{"formula": "In3SeS3", "sg": "R3m", "case": "wavelength: 555, thickness: 200", "xc": "DFT-PBEsol", "least plasma energy over polarisations [eV]": 1.20, "ratio of the second-greatest to the greatest of the three principal plasma energies": 1, "reflectance at 555 nm [%]": 28, "plasmonic quality −ε1/ε2 at 555 nm": 0.00, "lightness L*": 59, "redness a*": -3}
{"formula": "Li4CuZnSi2", "sg": "P-4m2", "case": "wavelength: 633, thickness: 10", "xc": "DFT-PBEsol", "least plasma energy over polarisations [eV]": 5.37, "ratio of the second-greatest to the greatest of the three principal plasma energies": 1, "width of the clear window above the lowest plasmon [eV]": 0.39, "reflectance at 633 nm [%]": 24, "plasmonic quality −ε1/ε2 at 633 nm": 0.00, "lightness L*": 67}
{"formula": "K8Na6Cu30Au15", "sg": "P4/mmm", "case": "wavelength: 633, thickness: 10", "xc": "DFT-r2SCAN", "least plasma energy over polarisations [eV]": 1.00, "ratio of the second-greatest to the greatest of the three principal plasma energies": 1, "width of the clear window above the lowest plasmon [eV]": 0.00, "reflectance at 633 nm [%]": 32, "plasmonic quality −ε1/ε2 at 633 nm": 0.00, "lightness L*": 68}
{"formula": "Sn5SbTe4", "sg": "I4/m", "case": "wavelength: 633, thickness: 10", "xc": "r2SCAN+rVV10", "least plasma energy over polarisations [eV]": 3.65, "ratio of the second-greatest to the greatest of the three principal plasma energies": 0.82, "reflectance at 633 nm [%]": 78, "plasmonic quality −ε1/ε2 at 633 nm": 0.77, "lightness L*": 88, "redness a*": 5}
{"formula": "In3S4", "sg": "R-3m", "xc": "DFT-r2SCAN", "least plasma energy over polarisations [eV]": 1.08, "ratio of the second-greatest to the greatest of the three principal plasma energies": 1, "share of sunlight that a flat surface absorbs [%]": 62, "transmittance of daylight through a film 10 nm thick [%]": 79, "plasmonic quality −ε1/ε2 at 633 nm": 0.00, "reflectance at 633 nm [%]": 23}
{"formula": "LiSc3S4", "sg": "R-3m", "xc": "r2SCAN+rVV10", "least plasma energy over polarisations [eV]": 1.59, "ratio of the second-greatest to the greatest of the three principal plasma energies": 1, "share of sunlight that a flat surface absorbs [%]": 50, "transmittance of daylight through a film 10 nm thick [%]": 88, "plasmonic quality −ε1/ε2 at 633 nm": 0.17, "reflectance at 633 nm [%]": 24}
{"formula": "B19 WIr", "sg": "Pmma", "case": "wavelength: 1000, thickness: 10", "xc": "DFT-r2SCAN", "least plasma energy over polarisations [eV]": 6.26, "ratio of the second-greatest to the greatest of the three principal plasma energies": 0.97, "reflectance at 1000 nm [%]": 58, "plasmonic quality −ε1/ε2 at 1000 nm": 0.08, "lightness L*": 76, "redness a*": -2}
{"formula": "Ti8O5N3F8", "sg": "P4/mmm", "xc": "DFT-r2SCAN", "least plasma energy over polarisations [eV]": 2.55, "ratio of the second-greatest to the greatest of the three principal plasma energies": 1, "share of sunlight that a flat surface absorbs [%]": 58, "plasmonic quality −ε1/ε2 at 555 nm": 0.00, "reflectance at 555 nm [%]": 10}
{"formula": "covellite CuS", "sg": "P63/mmc", "xc": "DFT-r2SCAN", "least plasma energy over polarisations [eV]": 1.42, "ratio of the second-greatest to the greatest of the three principal plasma energies": 1, "share of sunlight that a flat surface absorbs [%]": 60, "plasmonic quality −ε1/ε2 at 555 nm": 0.00, "reflectance at 555 nm [%]": 19}
{"formula": "TaNbC2", "sg": "R-3m", "case": "wavelength: 555, thickness: 200", "xc": "DFT-PBEsol", "least plasma energy over polarisations [eV]": 6.93, "ratio of the second-greatest to the greatest of the three principal plasma energies": 1, "reflectance at 555 nm [%]": 45, "plasmonic quality −ε1/ε2 at 555 nm": 0.19, "lightness L*": 73, "redness a*": 4}
{"formula": "In5GaO8", "sg": "F-43m", "xc": "r2SCAN+rVV10", "least plasma energy over polarisations [eV]": 3.27, "ratio of the second-greatest to the greatest of the three principal plasma energies": 1, "share of sunlight that a flat surface absorbs [%]": 62, "transmittance of daylight through a film 200 nm thick [%]": 8, "plasmonic quality −ε1/ε2 at 555 nm": 0.00, "reflectance at 555 nm [%]": 7}
{"formula": "Y3N2F2", "sg": "R-3m", "xc": "r2SCAN+D4", "least plasma energy over polarisations [eV]": 0.45, "ratio of the second-greatest to the greatest of the three principal plasma energies": 1, "share of sunlight that a flat surface absorbs [%]": 52}
{"formula": "Ti6Ni7", "sg": "I4/mmm", "case": "wavelength: 633, thickness: 10", "xc": "DFT-r2SCAN", "least plasma energy over polarisations [eV]": 1.73, "ratio of the second-greatest to the greatest of the three principal plasma energies": 0.99, "reflectance at 633 nm [%]": 40, "plasmonic quality −ε1/ε2 at 633 nm": 0.00, "lightness L*": 73, "redness a*": -2}